| compound | symmetry | case | theory | remark | result |
|---|---|---|---|---|---|
| KNdO2 | R-3m | - | PBEsol+SOC | - | net spin moment 0.7 μ_B/atom |
| tetragonal Y₂PdPt₃Ge₄ | P4̄m2 | - | DFT-r2SCAN | - | real part of the dielectric function at 633 nm -4.9; imaginary part of the dielectric constant at a wavelength of 633 nm 14 |
| rhombohedral Gd₂SeI₂ | R3̄m | - | r²SCAN+rVV10 | - | largest local moment 7.09 μB; magnetisation μ_0M 0.00 T; magnitude of the spin polarization at the Fermi level 0.00 %; energy gain of the FM state over the most stable alternative spin configuration -45 meV per magnetic atom |
| Mg4Ir2GaSi | P-6m2 | - | DFT-r2SCAN | metallic, and in good metals electrons carry most of the heat | bulk/shear modulus ratio 1.90; v_l 5.12 km/s; transverse acoustic velocity 2.85 km/s; Debye sound velocity v_D 3.17 km/s; Debye temperature 367 K; theoretical minimum κ_L 0.91 W/m-K |
| hexagonal CaPd₂Al₃ | P6/mmm | - | DFT-r2SCAN | - | PDOS(E_F) of calcium 3d orbitals per eV per atom of Ca 0.36; PDOS(E_F) of palladium 4d orbitals per eV per atom of Pd 0.14; PDOS(E_F) of aluminum 3p orbitals per eV per atom of Al 0.34 |
| Sr2Ni4ZnGe3 | P-4m2 | - | DFT-r2SCAN | - | unscreened Drude plasma energy 4.27 eV; lowest bare plasma energy over all polarisations 3.37 eV; position of the lowest plasmon resonance 13.85 eV; localised surface plasmon Q factor (−ε_1/ε_2) for 633 nm light 0.48; solar absorptance of an opaque sample 38 %; daylight transmission at 10 nm thickness 35 % |
| trigonal CuAsSe | P3̄m1 | - | DFT-r2SCAN | - | real part of the dielectric function at 633 nm 2.4; imaginary part of the dielectric constant at a wavelength of 633 nm 10 |
| tetragonal Li₂ZnSiTe₄ | I4̄ | - | PET-OMat-S+D3(BJ) (machine-learned potential) | - | bulk modulus 33 GPa |
| Cr23C6-type Sc₂Ni₂₁B₆ | - | - | DFT-r2SCAN | - | mean-field ordering temperature 38 K; Weiss temperature θ_W 38 K |
| cubic BaSrAuAg | F4̄3m | - | DFT-PBEsol | - | bulk modulus 36 GPa |
| Na4SeO5 | I4 | - | DFT-r2SCAN | - | calculated electronic band gap 2.1 eV |
| HfCo2Ir | P4/mmm | - | DFT-r2SCAN | - | plasma energy 3.32 eV; v_F,rms 2.99 ×10⁵ m/s; product of resistivity and mean free path 14.9 ×10⁻¹⁶ Ω m²; lowest Drude plasma frequency 1.71 eV; Drude plasma energy (maximum over directions) 3.88 eV; electrical resistivity times electron mean free path (ρ·λ) for transport along the best axis 11.2 ×10⁻¹⁶ Ω m² |
| Rh5Zn4Ga | P4/mmm | - | DFT-r2SCAN | - | volume 13 Å³/atom |
| Sc11Nb3O24 | P1 | W on Nb's site, site 1a at 0.61 0.08 0.78 | r²SCAN with HSE06 band edges | further charges may be stable | ZPL energy for hole capture by the 0 charge state 3.79 eV; relaxation energy E_rel (hole capture, initial charge 0) 0.78 eV; mean phonon energy ħω for hole capture at q = 0 86 meV; peak photon energy emitted if hole capture by the 0 charge state is radiative 3.01 eV |
| cubic MgTiCoNi | F4̄3m | - | DFT-r2SCAN | - | Im ε_inter at ħω = 3 eV 20; Im ε_inter at ħω = 5 eV 5.5 |
| hexagonal Co₃Ge | P6₃/mmc | - | DFT-r2SCAN | - | C_abs/V of a small sphere in water (400–700 nm) 16 μm²/μm³; C_abs/V of a small sphere in water (700–1350 nm) 4.6 μm²/μm³ |